Calculated properties

LiTaPtZn (F-43m) | DFT (r2SCAN) | cell volume V 230.9 Å³ | number of formula units Z 4
BaRuP (P4/nmm) | DFT (r2SCAN) | unit cell volume 164.7 Å³ | number of formula units Z 2 | volume per atom 27.44 Å³
MnSF (P3m1) | r2SCAN+rVV10 (remark: not the ground state) | unit cell volume (Z = 1) 48.11 Å³
wurtzite magnesium telluride | r2SCANh | unit cell volume (Z = 2) 134.6 Å³
ordered CdSe0.75S0.25 (P-43m) | DFT (r2SCAN) | volume of the conventional unit cell 224.0 Å³ | number of atoms in the cell 8
CsAg2I3 (Cmcm) | DFT (PBEsol) | unit cell volume (24 atoms) 926.2 Å³
CdGe2ZnO4 (Pm) | SCAN+rVV10 | unit-cell volume 111.7 Å³ | number of formula units Z 1 | volume per atom 13.96 Å³
LiMgAg2Au3 (C2) | DFT (PBEsol) | unit cell volume 251.0 Å³ | number of formula units Z 2
Sc4BiSb2Te (P2/m) | r2SCAN+rVV10 | unit cell volume 204.3 Å³ | number of formula units Z 1 | volume per atom 25.54 Å³
In3GaPSb3 (Amm2) | DFT (PBEsol) | conventional cell volume 490.4 Å³ | number of formula units Z 2
3C-carborundum | DFT-LDA | unit cell volume (8 atoms) 81.72 Å³
bismuth oxytelluride (I4/mmm) | DFT (r2SCAN) | cell volume (Z = 2) 203.9 Å³